Computed values

Calculations on the AlAs–SiGe (Ge fraction 0.96875) heterointerface (substrate: GaAs(110)) with HSE06 + spin-orbit coupling yield a barrier height for holes going from the first layer to the second layer of -1.247 eV, a calculated Eg(first layer) of 1.969 eV and a calculated Eg(second layer) of 0.720 eV.
With HSE06 + spin-orbit coupling, we obtain for Hg0.125Mg0.875S/Ge0.96875Sn0.03125 on Ge(110) a barrier height for holes going from the first layer to the second layer of -2.712 eV, a calculated Eg(first layer) of 3.422 eV and a calculated Eg(second layer) of 0.579 eV.
Calculations on the KTaO3–K0.5Na0.5NbO3 heterointerface (substrate: SrSnO3(001)) with a dielectric-dependent hybrid + spin-orbit coupling yield a barrier height for holes going from the first layer to the second layer of -0.228 eV, a calculated Eg(first layer) of 3.658 eV and a calculated Eg(second layer) of 2.858 eV.
With a dielectric-dependent hybrid + spin-orbit coupling, we obtain for the PbZrO3–LaScO3 heterointerface (substrate: Sr0.5Pb0.5ZrO3(001)) a barrier height for holes going from the first layer to the second layer of 0.803 eV, a calculated Eg(first layer) of 3.592 eV and a calculated Eg(second layer) of 6.066 eV.
Calculations on K0.5Na0.5Ta0.5Nb0.5O3/La0.5Bi0.5Ga0.25Sc0.75O3 on SrTiO3(001) with a dielectric-dependent hybrid + spin-orbit coupling yield a barrier height for holes going from the first layer to the second layer of -1.08 eV, a calculated Eg(first layer) of 3.52 eV and a calculated Eg(second layer) of 3.71 eV.
Calculations on the β-(Al0.25Ga0.75)2O3–β-(Al0.625Ga0.375)2O3 heterointerface (substrate: β-Al0.25Ga1.75O3(010)) with a dielectric-dependent hybrid + spin-orbit coupling (remark: this method failed a lab check: barrier for holes) yield a barrier height for holes going from the first layer to the second layer of 0.126 eV.
With a dielectric-dependent hybrid + spin-orbit coupling, we obtain for the Ba0.5Pb0.5Hf0.75Ti0.25O3–LaScO3 heterointerface (substrate: KNbO3(001)) a barrier height for holes going from the first layer to the second layer of 0.735 eV, a calculated Eg(first layer) of 3.67 eV and a calculated Eg(second layer) of 6.20 eV.
With a dielectric-dependent hybrid + spin-orbit coupling, we obtain for KTaO3/BiAl0.5Sc0.5O3 on GdScO3(001) a barrier height for holes going from the first layer to the second layer of -0.419 eV, a calculated Eg(first layer) of 3.80 eV and a calculated Eg(second layer) of 3.50 eV.
With a dielectric-dependent hybrid + spin-orbit coupling, we obtain for KTaO3/NaTa0.5Nb0.5O3 on KTa0.25Nb0.75O3(001) a barrier height for holes going from the first layer to the second layer of -0.145 eV, a calculated Eg(first layer) of 3.768 eV and a calculated Eg(second layer) of 3.544 eV.
With HSE06 + spin-orbit coupling, we obtain for the ZnSSe (Se fraction 0.3125)–AlP heterointerface (substrate: Al0.8125Ga0.1875P(110)) a barrier height for holes going from the first layer to the second layer of -0.359 eV, a calculated Eg(first layer) of 2.926 eV and a calculated Eg(second layer) of 2.243 eV.
With HSE06 + spin-orbit coupling, we obtain for the AlGaN (Al fraction 0.8125)–AlGaN (Al fraction 0.9375) heterointerface (substrate: AlN(0001)) (remark: this method failed a lab check: barrier for holes) a barrier height for holes going from the first layer to the second layer of 0.049 eV.
Calculations on the β-Ga2O3–β-Al1.25In0.5Ga0.25O3 heterointerface (substrate: β-Ga2O3(010)) with a dielectric-dependent hybrid + spin-orbit coupling (remark: this method failed a lab check: barrier for holes) yield a barrier height for holes going from the first layer to the second layer of 0.121 eV.